Simulation summary

hcp Pd (space group No. 194) was studied in LDA, where its cell volume V equals 28.44 Å³ and its number of atoms in the cell equals 2.
monoclinic Al3InY3 (space group No. 12) was studied in r2SCAN, where its cell volume V (28 atoms) equals 685.2 Å³.
monoclinic SnGeBi4Te8 (space group No. 8) was studied in MACE-MPA-0+D3(BJ) (machine-learned potential), where its cell volume V equals 912.8 Å³ and its number of formula units Z equals 2.
Within r2SCAN, orthorhombic HfCs2Te3 (space group No. 63) is found to have a cell volume V of 1094 Å³ and a number of formula units Z of 4.
rhombohedral Nb2CBi2 (space group No. 166) was studied in r2SCAN+rVV10, where its cell volume V (hexagonal axes, Z = 3) equals 312.0 Å³.
Within r2SCAN, FrLi3S2 (space group P-3m1) is found to have a cell volume V of 201.8 Å³, a number of formula units Z of 1 and a volume per atom of 33.63 Å³.
orthorhombic PdFe4 (space group No. 69) was studied in PBEsol, where its cell volume V equals 239.7 Å³ and its number of atoms in the cell equals 20.
Within PET-OMat-S (machine-learned potential), trigonal In3NAs2 (space group No. 156) is found to have a cell volume V of 148.8 Å³ and a number of formula units Z of 1.